{"formula": "Ba-Mg-In-Ga compound BaMgIn2Ga", "sg": "I-4m2", "xc": "r2SCAN", "shear modulus [GPa]": 23.9, "Young's modulus [GPa]": 59.9, "Poisson ratio": 0.25, "density [g/cm³]": 5.50, "hydrostatic bulk modulus [GPa]": 40.4, "universal anisotropy index": 0.15}